Simulation summary

At the G0W0@r2SCAN level, K2CaSnO4 [Pbcm] shows a one-shot GW band gap of 5.19 eV.